Computed values

1. CuAu-ordered Ga2SbAs (P-4m2), (210) surface: r²SCAN surface formation energy 0.7 J/m2
2. rhombohedral BiAlO3 (R3c), aluminum-site silicon: HSE trap level Et − Ev (0/+) 4.14 eV, trap depth Ec − Et (0/+) 0.00 eV
3. AgCuF6 (P312): HSE electronic dielectric constant 5.32, refractive index n 2.31, optical birefringence 0.265, reflectivity below the band gap 0.156, electronic polarisability 13.4 Å³ per formula unit
4. RbIO3 (Pmn2_1): r2SCAN shifted to the HSE06 gap index of refraction along a at a wavelength of 589 nm 1.99, RI at 589 nm (along b) 1.93, refractive index for 589 nm light polarised parallel to the c-axis 1.86
5. SrAc2S4 (I-42d): r2SCAN+rVV10 minimum Ac–S interatomic distance 3.01 Å, minimum Sr–S interatomic distance 3.03 Å
6. monoclinic ZrO2 (P21/c), Sr on Zr's site next to a vacancy of O: PBE0 (remark: the host may rearrange around Sr_Zr–v_O(+2); the host may rearrange around Sr_Zr(0)) binding energy (Sr_Zr^0 + V_O^2+ -> (Sr_Zr-V_O)^2+, positive = bound) 0.94 eV
7. Ra2CrNbO6 (P6_3/mmc): r2SCAN+U volume 14 Å³/atom
8. AgAu(CN)4 (P2/c): r²SCAN electron effective mass m* 1.60 m_0
9. Rb4ScPu3Se8 (R-3m): r2SCAN+rVV10 average QTAIM charge of Rb 0.78 e, average QTAIM charge of Sc 1.84 e, average QTAIM charge of Pu 1.73 e, average QTAIM charge of Se -1.27 e
10. RbBaSb (P6_3/mmc): PET-OMat-S (machine-learned potential) arithmetic mean of the Voigt and Reuss shear moduli 5.06 GPa, E_Hill 14.01 GPa, single-crystal elastic constant C11 33.55 GPa, single-crystal elastic constant C12 31.56 GPa, single-crystal elastic constant C13 5.91 GPa, single-crystal elastic constant C33 33.65 GPa
11. Ca2Au15Sb2 (R-3m): r²SCAN Au 5d PDOS per atom integrated over occupied states 9.8, EF-referenced center of mass of the occupied Au 5d partial DOS -4.48 eV, Sb 5s PDOS per atom integrated over occupied states 1.9, EF-referenced center of mass of the occupied Sb 5s partial DOS -9.47 eV, Sb 5p PDOS per atom integrated over occupied states 3.5, EF-referenced center of mass of the occupied Sb 5p partial DOS -3.61 eV
12. MoIrP (Pnma): r²SCAN Fermi-level density of states g(EF) in the presence of SOC 0.20 per eV per atom
13. MnRh2S4 (Fd-3m): GGA-PBEsol magnetic moment per atom 0.0 Bohr magnetons per atom
14. NiCrSe4 (C2/m): r2SCAN+SOC magnetocrystalline anisotropy energy per unit volume 0.72 MJ/m³, E_MCA 0.53 meV per magnetic atom
15. LaPd7 (Fm-3m): r²SCAN (remark: metallic, and in good metals electrons carry most of the heat) bulk modulus divided by modulus of rigidity 3.74, longitudinal speed of sound 4.22 km s⁻¹, transverse elastic wave velocity vt 1.88 km s⁻¹, average sound speed v_avg 2.12 km s⁻¹, Debye temp. 247 K, minimum phonon thermal conductivity 0.68 W/m-K
16. Na3NdEr2Te6 (C2/m): r2SCAN+rVV10 (remark: 4f levels left out) energy above the convex hull 3 meV per atom, mass density 5.81 g/cm^3, formation energy per atom including spin-orbit coupling -1.544 eV/atom
17. Ga2TiO5 (Cmcm), (011) surface: r2SCAN+rVV10 surface ionization energy 7.1 eV
18. ThCr2Si2-type BaRu2As2 (I4/mmm): r²SCAN Tc assuming an effective Coulomb repulsion μ* of 0.10 0.00 K, Tc assuming an effective Coulomb repulsion μ* of 0.16 0.00 K
19. Sn5GeSi3C3 (Cm), +2% biaxial strain in the (010) plane: GGA-PBEsol volume 21 Å³/atom
20. Nb4InGaB2 (P-6m2), neutral Ga-on-In antisite, 32-atom cell, from the pure elements: MS1 (remark: doubtful: it includes the strain energy of another functional's geometry) formation energy E_f -0.1 eV
21. Y3Cu2Ga (P-3m1), (11-20) surface: r2SCAN+rVV10 surface formation energy 1.3 J/m2
22. TiV2Mo (P4/mmm): r²SCAN color coordinate L* 80, a* value 1, b* (CIELAB color) 2, C*ab 2
23. MgZr4In (Cmmm): r²SCAN (remark: metallic, and in good metals electrons carry most of the heat) bulk modulus divided by modulus of rigidity 2.56, longitudinal speed of sound 4.47 km s⁻¹, transverse elastic wave velocity vt 2.27 km s⁻¹, average sound speed v_avg 2.54 km s⁻¹, Debye temp. 267 K, minimum phonon thermal conductivity 0.63 W/m-K
24. Bi2Cu2O2TeS (P4mm), n-type carriers: HSE06+SOC largest ratio of power factor to scattering time at 300 K 5.8 ×10¹⁰ W/(m K² s), largest ratio of power factor to scattering time at 600 K 20 ×10¹⁰ W/(m K² s), largest ratio of power factor to scattering time at 900 K 37 ×10¹⁰ W/(m K² s)